First-principles data

- pseudobrookite ferric titanate, start: r²SCAN: spin-polarised G0W0@r2SCAN (with PBEsol+U's spin-orbit coupling added) r2SCAN+G0W0 band gap with SOC 2.84 eV, conduction band edge spin splitting (r2SCAN+G0W0 with SOC) 0.00 eV, E(lowest empty d) − E_CBM (G₀W₀/r²SCAN + SOC) 0.00 eV